Sc3Pd4In (space group Im-3m, No. 229) was studied in r2SCAN meta-GGA, where its formation enthalpy equals -0.8 eV atom⁻¹. Within r2SCAN meta-GGA, HfNb3C4 (space group Pm-3m, No. 221) is found to have a formation enthalpy of -0.7 eV atom⁻¹.